We ran r²SCAN on ZnSiN2 (I-42d) and found that its Δa/a (%) per 1% ΔV/V is 0.34 and its Δc/c0 in percent at a ΔV/V0 of 1% is 0.31.
We ran r²SCAN on Rb2GeF6 (P-3m1) and found that its Δa/a (%) per 1% ΔV/V is 0.26 and its Δc/c0 in percent at a ΔV/V0 of 1% is 0.48.
We ran r²SCAN on Cu3O4V (I-42m, #121) and found that its Δa/a (%) per 1% ΔV/V is 0.31 and its Δc/c0 in percent at a ΔV/V0 of 1% is 0.38.
When ordered W0.875Mo0.125 (R-3m, #166) is calculated with r²SCAN, the Δa/a (%) per 1% ΔV/V is 0.34 and the Δc/c0 in percent at a ΔV/V0 of 1% is 0.33.
When MnO6Sb2 (P-31m, #162) is calculated with r²SCAN+U, the Δa/a (%) per 1% ΔV/V is 0.16 and the Δc/c0 in percent at a ΔV/V0 of 1% is 0.67.
We ran r²SCAN on CTa2 (Pnma, #62) and found that its Δa/a (%) per 1% ΔV/V is 0.33, its relative change in lattice constant b (%) for a volume expansion of 1% is 0.34 and its Δc/c0 in percent at a ΔV/V0 of 1% is 0.33.
When CsO2 (C2/m) is calculated with r²SCAN, the Δa/a (%) per 1% ΔV/V is 0.29, the relative change in lattice constant b (%) for a volume expansion of 1% is 0.52 and the Δc/c0 in percent at a ΔV/V0 of 1% is 0.17.
When O4WY (Cmmm, #65) is calculated with r²SCAN+U, the Δa/a (%) per 1% ΔV/V is 0.32, the relative change in lattice constant b (%) for a volume expansion of 1% is 0.48 and the Δc/c0 in percent at a ΔV/V0 of 1% is 0.20.
We ran r²SCAN+U on O4VW (Cmmm, #65) and found that its Δa/a (%) per 1% ΔV/V is 0.37, its relative change in lattice constant b (%) for a volume expansion of 1% is 0.42 and its Δc/c0 in percent at a ΔV/V0 of 1% is 0.22.
When N2NbTi (P4/mmm, #123) is calculated with r²SCAN, the Δa/a (%) per 1% ΔV/V is 0.34 and the Δc/c0 in percent at a ΔV/V0 of 1% is 0.33.
We ran r²SCAN on Ba3Bi2O9Te (P-3c1, #165) and found that its Δa/a (%) per 1% ΔV/V is 0.24 and its Δc/c0 in percent at a ΔV/V0 of 1% is 0.51.
When FeO6Ta2 (P42/mnm, #136) is calculated with r²SCAN+U, the Δa/a (%) per 1% ΔV/V is 0.38 and the Δc/c0 in percent at a ΔV/V0 of 1% is 0.25.
We ran r²SCAN on SrSi7P10 (P1) and found that its Δa/a (%) per 1% ΔV/V is 0.28, its relative change in lattice constant b (%) for a volume expansion of 1% is 0.34 and its Δc/c0 in percent at a ΔV/V0 of 1% is 0.38.
We ran r²SCAN on NbGe2 (P6422) and found that its Δa/a (%) per 1% ΔV/V is 0.38 and its Δc/c0 in percent at a ΔV/V0 of 1% is 0.25.
When trirutile MgO6Ta2 is calculated with r²SCAN, the Δa/a (%) per 1% ΔV/V is 0.38 and the Δc/c0 in percent at a ΔV/V0 of 1% is 0.24.
When B19 IrMo is calculated with r²SCAN, the Δa/a (%) per 1% ΔV/V is 0.30, the relative change in lattice constant b (%) for a volume expansion of 1% is 0.34 and the Δc/c0 in percent at a ΔV/V0 of 1% is 0.36.